Simulation summary

formula; space group; theory; cell volume per atom [Å³ per atom]
TiP; P63/mmc; PBEsol; 15